Simulation summary

According to r²SCAN, Au₃Cu₄Pd₂ (No. 12) has an interband ε2 (0.5 eV) of 42, an interband ε2 (0.75 eV) of 12, an interband ε2 (1 eV) of 9.8, an interband ε2 (1.25 eV) of 14, an interband ε2 (1.5 eV) of 15 and an interband ε2 (2 eV) of 14.
At the r²SCAN level, CaNi₂Si₂ (No. 139) shows an interband ε2 (3 eV) of 8.7 and an interband ε2 (5 eV) of 6.5.
According to PET-OMat-S (machine-learned potential), AsGeMgP (No. 160) has a volume of 24.7 Å³/atom.
At the r2SCAN + SOC level, hole-type charge carriers in lithium azide (No. 12) shows a Seebeck coefficient at 300 K (doping 1e+18 per cm³) of 643 μV/K, a Seebeck coefficient at 300 K (doping 1e+19 per cm³) of 445 μV/K, a Seebeck coefficient at 300 K (doping 1e+20 per cm³) of 250 μV/K and a Seebeck coefficient at 300 K (doping 1e+21 per cm³) of 91 μV/K.
At the r²SCAN level, a neutral nickel monovacancy (V_Ni) in Ni₂P₂Sc (No. 164) (relative to the pure elements, supercell of 30 atoms) shows a defect formation energy of 1.67 eV.
According to r²SCAN, Al2(CN2)3 (R-3c) (at 600 K) has a frequency below which heat is carried in 100 nm grains (50%) of 131 cm-1 and a frequency below which heat is carried in 100 nm grains (90%) of 365 cm-1.
At the r²SCAN level, O₆PdRu₂ (No. 150) shows a resistivity times mean free path along worst axis of 116 ×10⁻¹⁶ Ω m² and a spin polarisation of current of 75 %.
At the r²SCAN level, Sr3CaTa2O9 (P21/c) shows a volume of 13.7 Å³/atom.
According to r2SCAN+rVV10, AsLi₂Rb (No. 59) has a field gradient Vzz (Rb) of -3.41 ×10²¹ V/m², a field gradient's asymmetry (Rb) of 0.41, a quadrupole coupling size (Rb) of 11.0 MHz, a highest NQR line (Rb) of 5.65 MHz, a field gradient Vzz (Li) of 0.31 ×10²¹ V/m² and a field gradient's asymmetry (Li) of 0.01.
At the r2SCAN+rVV10 level, amorphous Ge43Te57 (remark: a learned potential made the glass) shows a density of 5.48 g/cm³.
At the r²SCAN level, BaIrRhZn (No. 160) shows a states at the Fermi level of 0.75 per eV per atom.
According to r²SCAN, AsAu₃ (No. 59) (remark: metallic, and in good metals electrons carry most of the heat) has a bulk over shear modulus of 3.98, a longitudinal sound speed of 2.67 km/s, a transverse sound speed of 1.16 km/s, a mean sound speed of 1.31 km/s, a Debye temperature of 144 K and a minimum lattice thermal conductivity of 0.38 W/(m K).
At the r2SCAN with HSE06 band edges level, a gallium atom occupying a magnesium lattice site (Ga_Mg) in rock-salt magnesium monoxide (at the chemical potential limit most favorable to the defect) (remark: further charges may be stable) shows a formation energy with Fermi level at valence band top (charge +1) of -3.03 eV and a formation energy with Fermi level at valence band top (charge -1) of 8.35 eV.
At the r2SCAN+U level, BaFeKO₃ (No. 64) shows a net moment of 0.00 μB/atom.
According to PET-MAD-S 1.6 (machine-learned potential), HfZr3Pd4Cu4In4 (P-43m) has an energy of formation of -0.52 eV/atom.
According to r2SCAN and r2SCAN+rVV10, ordered PtTe₀.₅Se₁.₅ (No. 12) has a static permittivity of 16.6.